ZrTi₄NbN₆ (P3m1), neutral Zr_Nb defect, 48-atom cell, from the pure elements by r2SCAN+D3(BJ) (remark: doubtful: the cells may differ in a second way, such as a distortion that only some of them made, so their differences needn't come from the stated change) -> formation energy -1.5 eV
silver tetrathiophosphate (Ag₃PS₄) (Pmn2₁), neutral V_Ag defect, site 4b at 0.22 0.3 0.45, Ag-rich by r²SCAN -> formation energy 0.6 eV
Hf₂Pd₉Bi (P4/mmm), neutral Hf_Pd defect (site 2 of 4), 24-atom cell, from the pure elements by HSE06 (remark: doubtful: it includes the strain energy of another functional's geometry) -> formation energy 2.7 eV
Y₅AsS₄ (Immm), neutral V_S defect, S-rich by r²SCAN -> formation energy 4.6 eV
Ti₄Pt₃ (R3̄), neutral V_Ti defect (site 2 of 3), 28-atom cell, Ti-rich by SevenNet-l3i5 (machine-learned potential) -> formation energy 1.3 eV
Au₃Ag₅In₄ (P3m1), neutral V_Ag defect (next to 12 Ag), 48-atom cell, from the pure elements by SevenNet-0 (machine-learned potential) -> formation energy 0.8 eV
SrSc₂S₄ (Pnma), neutral V_Sc defect, site 4c at 0.06 0.25 0.39, Sc-rich by r²SCAN -> formation energy 8.6 eV
ordered ZnS₀.₅Se₀.₅ (Pmc2₁), neutral V_Se defect (site 1 of 2), 32-atom cell, from the pure elements by r2SCAN+D4 -> formation energy 3.6 eV
ordered Al₂CSe₀.₅S₀.₅ (I4̄), neutral V_C defect, site 2a at 0 0 0, C-rich by r²SCAN -> formation energy 2.8 eV
Sc₃Ni₂₀B₆ (Fm3̄m), neutral V_Ni defect, site 48h at 0 0.17 0.17, Ni-rich by r²SCAN -> formation energy 1.4 eV
Cd₆HgS₃Te₄ (R3m), neutral V_S defect (site 3 of 3), 42-atom cell, from the pure elements by PET-MAD-S 1.6 (machine-learned potential) -> formation energy 2.9 eV
K₂Li₂PbO₄ (C2/m), neutral V_Li defect, 27-atom cell, from the pure elements by r²SCAN -> formation energy 4.3 eV
ordered Ta₀.₅Nb₀.₅C (P1̄), neutral V_C defect (site 3 of 5), 32-atom cell, from the pure elements by r2SCAN+D3(BJ)-ATM+SOC (remark: doubtful: it includes the strain energy of another functional's geometry) -> formation energy 0.8 eV
dibarium trisilicate (Ba₂Si₃O₈) (P2₁), neutral V_Si defect, site 2a at 0.15 0.93 0.89, Si-rich by r²SCAN -> formation energy 12.2 eV
ordered W₀.₄Mo₀.₆S₀.₈Se₁.₂ (Cm), neutral V_S defect (site 1 of 4), 30-atom cell, from the pure elements by SevenNet-l3i5+D3(BJ) (machine-learned potential) -> formation energy 3.0 eV
Zr₄GaC₂ (Cmcm), neutral Zr_Ga defect, 42-atom cell, from the pure elements by PBEsol -> formation energy 3.1 eV
Ca₂PO₃N (Pnma), neutral V_N defect, N-rich by r²SCAN -> formation energy 4.1 eV
BaNi3Zn2 (P6/mmm), neutral Ni-on-Zn antisite, 36-atom cell, from the pure elements by PBEsol -> formation energy 0.6 eV
Cu₂HgSnS₂Se₂ (C2), neutral V_Hg defect, 32-atom cell, from the pure elements by MACE-MPA-0+D3(BJ) (machine-learned potential) -> formation energy 1.0 eV
AgTe2 (C2/m), neutral Ag vacancy, Ag-rich by r2SCAN+rVV10 -> formation energy 0.3 eV
Ni7PdSi8 (P-1), neutral Ni vacancy, site 2i at 0.47 0.16 0.62, Ni-rich by r²SCAN -> formation energy 2.0 eV
La₃InSn₃ (P1̄), neutral V_La defect (8-fold site), 28-atom cell, from the pure elements by PBEsol -> formation energy 2.8 eV
TaWIr₆ (P4/mmm), neutral Ta_Ir defect (site 1 of 2), 32-atom cell, from the pure elements by PBEsol -> formation energy 0.3 eV
NaCl-type tin arsenide, neutral V_As defect, As-rich by r²SCAN -> formation energy 1.0 eV